Calculated properties

monoclinic Bi2 Cu1 O12 Se4 (P2$_{1}$/c) by DFT (r2SCAN) -> cell volume V (38 atoms) 590.9 Å³
rhombohedral H1 Li2 (R$\bar{3}$m) by optB86b-vdW -> unit cell volume (hexagonal axes) 104.6 Å³, number of atoms in the cell 9